{"compound": "Ni3 Y4 Zn1", "space_group": "No. 25", "method": "r2SCAN, quasi-harmonic to first order, at constant pressure, with the electrons' part, if any", "heat capacity at constant pressure at 300 K (r2SCAN) [J/(mol K)]": 200.0}
{"compound": "Co1 Ga1 Mn1 Ti1", "space_group": "No. 216", "system": "(001)-plane biaxial strain: -0.8%", "method": "PBEsol+DMFT", "electronic specific-heat coefficient γ [mJ/(mol K²)]": 46.52}
{"compound": "FePd15Sn4", "space_group": "P4/mmm", "method": "DFT (r2SCAN)", "energy above the ground-state hull [meV/atom]": 11, "cohesive energy [eV/atom]": 4.38, "DOS(EF) [per eV per atom]": 0.39, "bare electronic specific heat coefficient γ [mJ/(mol K²)]": 18.4, "crystal density [g/cm^3]": 11.25, "heat of formation with spin-orbit effects included [eV/atom]": -0.416}
{"compound": "Bi1 F1 Ni1 Pb1", "space_group": "No. 129", "system": "uniaxial strain ∥ [001]: +1.5%, transverse dimensions constant", "method": "PBEsol+DMFT", "electronic specific-heat coefficient γ [mJ/(mol K²)]": 8.004}
{"compound": "Fe1 Ge2 La2", "space_group": "No. 12", "method": "DFT (r2SCAN)", "energy above the ground-state hull [meV/atom]": 89, "cohesive energy [eV/atom]": 4.72, "DOS(EF) [per eV per atom]": 0.35, "bare electronic specific heat coefficient γ [mJ/(mol K²)]": 4.10, "crystal density [g/cm^3]": 6.65}
{"compound": "Pd1 Rb4", "space_group": "No. 164", "method": "a learned potential, harmonic, at constant volume, without any electrons' part, on a structure that the potential relaxed and DFT didn't", "constant-volume heat capacity CV at 298 K (MLIP, harmonic approximation) [J/(mol K)]": 124.0}
{"compound": "Ga7 Ir3", "space_group": "No. 229", "method": "DFT (r2SCAN)", "energy above the ground-state hull [meV/atom]": 88, "cohesive energy [eV/atom]": 4.51, "DOS(EF) [per eV per atom]": 0.32, "bare electronic specific heat coefficient γ [mJ/(mol K²)]": 7.6, "crystal density [g/cm^3]": 10.49, "heat of formation with spin-orbit effects included [eV/atom]": -0.378}
{"compound": "Pd3Al", "space_group": "Pm-3m", "method": "PBEsol+DMFT", "electronic specific-heat coefficient γ [mJ/(mol K²)]": 5.972}
{"compound": "Ge2 V1", "space_group": "No. 62", "method": "PBEsol+DMFT", "electronic specific-heat coefficient γ [mJ/(mol K²)]": 6.528}
{"compound": "Pb3(AsO4)2", "space_group": "P21/c", "method": "DFT (r2SCAN)", "CV at 50 K [J/(mol K)]": 90, "CV at 100 K [J/(mol K)]": 152, "CV at 200 K [J/(mol K)]": 220, "CV at 298 K [J/(mol K)]": 256, "CV at 600 K [J/(mol K)]": 300, "CV at 1000 K [J/(mol K)]": 315, "experiment": "Pb3(AsO4)2 (phase not stated): heat capacity = 274 J/(mol K) (286 to 370 K, mean over range, previously fused)"}
{"compound": "V11 W2", "space_group": "No. 166", "method": "DFT (r2SCAN)", "energy above the ground-state hull [meV/atom]": 77, "cohesive energy [eV/atom]": 5.14, "DOS(EF) [per eV per atom]": 0.59, "bare electronic specific heat coefficient γ [mJ/(mol K²)]": 18.2, "crystal density [g/cm^3]": 8.53, "heat of formation with spin-orbit effects included [eV/atom]": 0.046}
{"compound": "SrLa(BO3)2", "space_group": "C2/c", "method": "DFT (r2SCAN)", "energy above the ground-state hull [meV/atom]": 122, "cohesive energy [eV/atom]": 6.43, "DOS(EF) [per eV per atom]": 0.22, "bare electronic specific heat coefficient γ [mJ/(mol K²)]": 5.1, "crystal density [g/cm^3]": 4.14}
{"compound": "NbFe4Ag", "space_group": "F-43m", "method": "DFT (r2SCAN)", "energy above the ground-state hull [meV/atom]": 131, "cohesive energy [eV/atom]": 4.55, "DOS(EF) [per eV per atom]": 0.99, "bare electronic specific heat coefficient γ [mJ/(mol K²)]": 13.98, "crystal density [g/cm^3]": 8.64}
{"compound": "Pd1 Pt9 Zn2", "space_group": "No. 123", "method": "DFT (r2SCAN)", "energy above the ground-state hull [meV/atom]": 0.0, "cohesive energy [eV/atom]": 5.12, "DOS(EF) [per eV per atom]": 0.80, "bare electronic specific heat coefficient γ [mJ/(mol K²)]": 22.7, "crystal density [g/cm^3]": 18.52, "heat of formation with spin-orbit effects included [eV/atom]": -0.253}
{"compound": "ZrTiSi", "space_group": "P4/nmm", "method": "PBEsol+DMFT", "electronic specific-heat coefficient γ [mJ/(mol K²)]": 7.860}
{"compound": "TiNb2Co2NiSi3", "space_group": "Pnma", "method": "r2SCAN, quasi-harmonic to first order, at constant pressure, with the electrons' part, if any", "heat capacity at constant pressure at 300 K (r2SCAN) [J/(mol K)]": 198.0}
{"compound": "Mg2Ag", "space_group": "Fd-3m", "method": "DFT (r2SCAN)", "energy above the ground-state hull [meV/atom]": 0.0, "cohesive energy [eV/atom]": 2.26, "DOS(EF) [per eV per atom]": 0.27, "bare electronic specific heat coefficient γ [mJ/(mol K²)]": 1.95, "crystal density [g/cm^3]": 4.37}
{"compound": "Ba3NF3", "space_group": "P21/m", "method": "DFT (r2SCAN)", "phonon entropy at 50 K [J/(mol K)]": 32.9, "phonon entropy at 100 K [J/(mol K)]": 93.1, "phonon entropy at 200 K [J/(mol K)]": 186.9, "phonon entropy at 298 K [J/(mol K)]": 250.6, "phonon entropy at 600 K [J/(mol K)]": 368.2, "phonon entropy at 1000 K [J/(mol K)]": 457.1}
{"compound": "Al2 Pd1 Pt1", "space_group": "No. 225", "method": "DFT (r2SCAN)", "energy above the ground-state hull [meV/atom]": 59, "cohesive energy [eV/atom]": 5.22, "DOS(EF) [per eV per atom]": 0.30, "bare electronic specific heat coefficient γ [mJ/(mol K²)]": 2.84, "crystal density [g/cm^3]": 10.33, "heat of formation with spin-orbit effects included [eV/atom]": -0.958}
{"compound": "NiSnF6", "space_group": "R-3", "method": "r2SCAN+U", "CV at 50 K [J/(mol K)]": 30.4, "CV at 100 K [J/(mol K)]": 80.0, "CV at 200 K [J/(mol K)]": 138.4, "CV at 298 K [J/(mol K)]": 164.8, "CV at 600 K [J/(mol K)]": 189.6, "CV at 1000 K [J/(mol K)]": 196.0}
{"compound": "TiIrAgAl6", "space_group": "P4mm", "method": "PBEsol+DMFT", "electronic specific-heat coefficient γ [mJ/(mol K²)]": 8.829}
{"compound": "As1 Ru1 Ti1", "space_group": "No. 62", "method": "DFT (r2SCAN)", "energy above the ground-state hull [meV/atom]": 36, "cohesive energy [eV/atom]": 5.39, "DOS(EF) [per eV per atom]": 0.75, "bare electronic specific heat coefficient γ [mJ/(mol K²)]": 5.31, "crystal density [g/cm^3]": 8.29}
{"compound": "K4Re2OCl10", "space_group": "I4/mmm", "method": "r2SCAN+rVV10", "CV at 50 K [J/(mol K)]": 150, "CV at 100 K [J/(mol K)]": 270, "CV at 200 K [J/(mol K)]": 362, "CV at 298 K [J/(mol K)]": 391, "CV at 600 K [J/(mol K)]": 415, "CV at 1000 K [J/(mol K)]": 420}
{"compound": "Au1 La4 Se2 Te1", "space_group": "No. 10", "method": "r2SCAN+rVV10", "energy above the ground-state hull [meV/atom]": 45, "cohesive energy [eV/atom]": 5.35, "DOS(EF) [per eV per atom]": 0.76, "bare electronic specific heat coefficient γ [mJ/(mol K²)]": 14.32, "crystal density [g/cm^3]": 7.17, "heat of formation with spin-orbit effects included [eV/atom]": -1.778}